With r2SCAN, we obtain for a (111)-oriented surface of Ba2 Cd1 F2 S2 (#137) a surface energy of 0.54 J/m2.